Calculations on Al2CuSe4 (I-42m) with DFT-PBEsol yield an elastic constant C33 of 63.64 GPa, an elastic constant C44 of 26.32 GPa and a Poisson's ratio (Hill average) of 0.301.

Calculations on vanadium(III) oxybromide (Pmmn) with r2SCAN+U+rVV10 yield a net magnetic moment of 0.00 μB per atom.